Within SG4, FeRu3Al12 [Amm2, no. 38] is found to have a unit cell volume (32 atoms) of 531.6 Å³.
RbYS2 [R-3m, no. 166] was studied in DFT-LDA, where its volume of the conventional unit cell (hexagonal axes) equals 305.4 Å³ and its number of atoms in the cell equals 12.
RbPbGeO3F [P-6m2] was studied in SevenNet-l3i5 (machine-learned potential), where its cell volume V equals 146.4 Å³, its number of atoms in the cell equals 7 and its volume per atom equals 20.91 Å³.
PtHfMoS6 [P3m1] was studied in r²SCAN+rVV10, where its unit cell volume equals 177.5 Å³ and its number of atoms in the cell equals 9.